DFT results

According to r2SCAN, Y2OS2 (space group P21/c) has an rms vibrational amplitude of S in the a direction at 298 K of 0.085 Å, a square root of the b-axis mean-square displacement of S at 298 K of 0.083 Å and an rms vibrational amplitude of sulfur in the c direction at 298 K of 0.086 Å.

At the r2SCAN+rVV10 level, Pt2CrSe6 (space group C2/m) shows an rms vibrational amplitude of Pt in the a direction at 298 K of 0.093 Å, a square root of the b-axis mean-square displacement of Pt at 298 K of 0.081 Å, an rms vibrational amplitude of platinum in the c direction at 298 K of 0.089 Å, an rms vibrational amplitude of Cr in the a direction at 298 K of 0.107 Å, a square root of the b-axis mean-square displacement of Cr at 298 K of 0.104 Å and an rms vibrational amplitude of chromium in the c direction at 298 K of 0.103 Å.

At the r2SCAN+U level, ZnNiMnF6 (space group P-31c) shows an rms vibrational amplitude of fluorine in the c direction at 298 K of 0.108 Å and a 298 K rms displacement ⟨u_⊥c²⟩^(1/2) of fluorine atoms of 0.101 Å.

At the r2SCAN level, CaSnS3 (space group R-3) shows an rms vibrational amplitude of calcium in the c direction at 298 K of 0.112 Å, a 298 K rms displacement ⟨u_⊥c²⟩^(1/2) of calcium atoms of 0.106 Å, an rms vibrational amplitude of tin in the c direction at 298 K of 0.100 Å, a 298 K rms displacement ⟨u_⊥c²⟩^(1/2) of tin atoms of 0.089 Å, an rms vibrational amplitude of sulfur in the c direction at 298 K of 0.106 Å and a 298 K rms displacement ⟨u_⊥c²⟩^(1/2) of sulfur atoms of 0.103 Å.

According to r2SCAN, Ca2Pt3O8 (space group C2/m) has an rms vibrational amplitude of O in the a direction at 298 K of 0.085 Å, a square root of the b-axis mean-square displacement of O at 298 K of 0.078 Å and an rms vibrational amplitude of oxygen in the c direction at 298 K of 0.083 Å.

At the r2SCAN+rVV10 level, Sr2AlGeP (space group P2_1/m) shows an rms vibrational amplitude of Ge in the a direction at 298 K of 0.112 Å, a square root of the b-axis mean-square displacement of Ge at 298 K of 0.091 Å, an rms vibrational amplitude of germanium in the c direction at 298 K of 0.130 Å, an rms vibrational amplitude of P in the a direction at 298 K of 0.098 Å, a square root of the b-axis mean-square displacement of P at 298 K of 0.101 Å and an rms vibrational amplitude of phosphorus in the c direction at 298 K of 0.107 Å.

According to r2SCAN, BeZnSi2P4 (space group I-4) has an rms vibrational amplitude of phosphorus in the c direction at 298 K of 0.073 Å and a 298 K rms displacement ⟨u_⊥c²⟩^(1/2) of phosphorus atoms of 0.074 Å.

At the r2SCAN+U level, Sr2MnAsO6 (space group I4/m) shows an rms vibrational amplitude of strontium in the c direction at 298 K of 0.080 Å, a 298 K rms displacement ⟨u_⊥c²⟩^(1/2) of strontium atoms of 0.072 Å, an rms vibrational amplitude of manganese in the c direction at 298 K of 0.074 Å, a 298 K rms displacement ⟨u_⊥c²⟩^(1/2) of manganese atoms of 0.053 Å, an rms vibrational amplitude of arsenic in the c direction at 298 K of 0.052 Å and a 298 K rms displacement ⟨u_⊥c²⟩^(1/2) of arsenic atoms of 0.054 Å.

At the r2SCAN level, TiFeP (space group Pnma) shows an rms vibrational amplitude of P in the a direction at 298 K of 0.062 Å, a square root of the b-axis mean-square displacement of P at 298 K of 0.060 Å and an rms vibrational amplitude of phosphorus in the c direction at 298 K of 0.066 Å.

According to r2SCAN, hexagonal La2O2S (space group P-3m1) has an rms vibrational amplitude of lanthanum in the c direction at 298 K of 0.068 Å, a 298 K rms displacement ⟨u_⊥c²⟩^(1/2) of lanthanum atoms of 0.069 Å, an rms vibrational amplitude of oxygen in the c direction at 298 K of 0.083 Å, a 298 K rms displacement ⟨u_⊥c²⟩^(1/2) of oxygen atoms of 0.086 Å, an rms vibrational amplitude of sulfur in the c direction at 298 K of 0.079 Å and a 298 K rms displacement ⟨u_⊥c²⟩^(1/2) of sulfur atoms of 0.085 Å.

At the r2SCAN+rVV10 level, Sr4SbPO (space group I4mm) shows an rms vibrational amplitude of strontium in the c direction at 298 K of 0.115 Å, a 298 K rms displacement ⟨u_⊥c²⟩^(1/2) of strontium atoms of 0.119 Å, an rms vibrational amplitude of antimony in the c direction at 298 K of 0.085 Å, a 298 K rms displacement ⟨u_⊥c²⟩^(1/2) of antimony atoms of 0.100 Å, an rms vibrational amplitude of phosphorus in the c direction at 298 K of 0.093 Å and a 298 K rms displacement ⟨u_⊥c²⟩^(1/2) of phosphorus atoms of 0.112 Å.

At the r2SCAN level, FeSeS (space group P21/c) shows an rms vibrational amplitude of Fe in the a direction at 298 K of 0.054 Å, a square root of the b-axis mean-square displacement of Fe at 298 K of 0.052 Å, an rms vibrational amplitude of iron in the c direction at 298 K of 0.054 Å, an rms vibrational amplitude of Se in the a direction at 298 K of 0.057 Å, a square root of the b-axis mean-square displacement of Se at 298 K of 0.055 Å and an rms vibrational amplitude of selenium in the c direction at 298 K of 0.057 Å.

According to r2SCAN+rVV10, KAuS (space group Cmcm) has an rms vibrational amplitude of K in the a direction at 298 K of 0.168 Å, a square root of the b-axis mean-square displacement of K at 298 K of 0.151 Å, an rms vibrational amplitude of potassium in the c direction at 298 K of 0.187 Å, an rms vibrational amplitude of Au in the a direction at 298 K of 0.154 Å, a square root of the b-axis mean-square displacement of Au at 298 K of 0.138 Å and an rms vibrational amplitude of gold in the c direction at 298 K of 0.149 Å.

At the r2SCAN level, LaCrGe3 (space group P63/mmc) shows an rms vibrational amplitude of lanthanum in the c direction at 298 K of 0.090 Å, a 298 K rms displacement ⟨u_⊥c²⟩^(1/2) of lanthanum atoms of 0.081 Å, an rms vibrational amplitude of chromium in the c direction at 298 K of 0.079 Å, a 298 K rms displacement ⟨u_⊥c²⟩^(1/2) of chromium atoms of 0.081 Å, an rms vibrational amplitude of germanium in the c direction at 298 K of 0.094 Å and a 298 K rms displacement ⟨u_⊥c²⟩^(1/2) of germanium atoms of 0.076 Å.

According to r2SCAN+rVV10, grumiplucite (Bi2HgS4) has an rms vibrational amplitude of S in the a direction at 298 K of 0.111 Å, a square root of the b-axis mean-square displacement of S at 298 K of 0.108 Å and an rms vibrational amplitude of sulfur in the c direction at 298 K of 0.114 Å.

At the r2SCAN+rVV10 level, Bi2MgSe4 (space group R-3m) shows an rms vibrational amplitude of bismuth in the c direction at 298 K of 0.132 Å, a 298 K rms displacement ⟨u_⊥c²⟩^(1/2) of bismuth atoms of 0.101 Å, an rms vibrational amplitude of magnesium in the c direction at 298 K of 0.125 Å, a 298 K rms displacement ⟨u_⊥c²⟩^(1/2) of magnesium atoms of 0.111 Å, an rms vibrational amplitude of selenium in the c direction at 298 K of 0.119 Å and a 298 K rms displacement ⟨u_⊥c²⟩^(1/2) of selenium atoms of 0.099 Å.